Computed values

Crystal & Space group & Theory & dNN(H–N) [Å] & dNN(C–H) [Å] & dNN(C–O) [Å] & Distance between nearest carbon atoms [Å] & dNN(C–N) [Å] \\
\hline
C18H15NO5 & Cc & r²SCAN+rVV10 & 1.02 & 1.08 & 1.20 & 1.38 & 1.39 \\